Calculated properties

DFT-r2SCAN gives Th2S3 (Pnma) a total spin moment of 0.26 μB per formula unit.
DFT-r2SCAN predicts that Ca3Pb3Bi6Te16 (R-3m, rhombohedral) has a total spin moment of 0.00 μB per formula unit.
DFT-r2SCAN predicts that La6CuAu (I4/mmm) has a total spin moment of 0.00 μB per formula unit.
r2SCAN+rVV10 predicts that rock-salt barium polonide has a total spin moment of 0.00 μB per formula unit.
DFT-r2SCAN gives PbZnF6 (R-3, rhombohedral) a total spin moment of 0.00 μB per formula unit.
DFT-PBEsol predicts that RbVSe2 (Fddd) (remark: the magnetic order is undecided) has a total spin moment of 0.00 μB per formula unit.
DFT-PBEsol predicts that CeTeCl (P4/nmm, tetragonal) (remark: other calculations of this phase find no net moment) has a total spin moment of 0.99 μB per formula unit.
r2SCAN+rVV10 gives thortveitite-type Mn2P2O7 (C2/m) a total spin moment of 0.00 μB per formula unit.
DFT-HSE06 predicts that USSe (Pnma) has a total spin moment of 2.00 μB per formula unit.
DFT-r2SCAN gives La5CoSn (P4/mmm, tetragonal) a total spin moment of 1.43 μB per formula unit.
DFT-r2SCAN gives FePb (P6/mmm) (remark: another spin order may be lower) a total spin moment of 2.70 μB per formula unit.
BLYP predicts that C40 vanadium disilicide has a total spin moment of 0.00 μB per formula unit.
r2SCAN+rVV10 predicts that Si2C8PO4(PO4) (P3, trigonal) has a total spin moment of 0.00 μB per formula unit.
v2-sregTM predicts that Fe2Ru9Cu (P4/mmm) (remark: another spin order may be lower) has a total spin moment of 1.31 μB per formula unit.
r2SCAN+rVV10 gives nine-layer rhombohedral barium ruthenium trioxide a total spin moment of 0.67 μB per formula unit.
DFT-r2SCAN gives Ba2SrRhO6 (Fm-3m, cubic) a total spin moment of 0.00 μB per formula unit.
DFT-r2SCAN predicts that Sr3Zr2O7 (I4/mmm, tetragonal) has a total spin moment of 0.00 μB per formula unit.
DFT-HSE06 predicts that DyYF6 (P321, trigonal) (remark: 4f moments left out) has a total spin moment of 0.00 μB per formula unit.
DFT-PBEsol gives CoAgCu (P3m1, trigonal) (remark: not the ground state) a total spin moment of 1.60 μB per formula unit.
r2SCAN+rVV10 predicts that barium tellurite (R3c, rhombohedral) has a total spin moment of 0.00 μB per formula unit.
DFT-r2SCAN gives BaGdMo2N5 (P4/mmm) (remark: the magnetic order is undecided) a total spin moment of 6.46 μB per formula unit.
DFT-r2SCAN predicts that ScGaRh2O6 (R3, rhombohedral) has a total spin moment of 0.00 μB per formula unit.
HISS gives TbB12 (Fm-3m) (remark: doubtful: the run may have ended in a false, metastable or unconverged electronic or spin state; other calculations of this phase find no net moment) a total spin moment of 6.29 μB per formula unit.
r2SCAN+rVV10 predicts that copper aluminium disulphide (Pmc21, orthorhombic) has a total spin moment of 0.00 μB per formula unit.